Calculated properties

Compound & Space group & System & Theory & Excess volume of the cell with one added Zn atom over the pristine cell [Å3] & Change in total magnetic moment of the cell on adding one Zn atom [μ_B] \\
\hline
rock-salt CdS & Fm-3m & interstitial Zn & DFT (r2SCAN) & 25.9 & 0.00 \\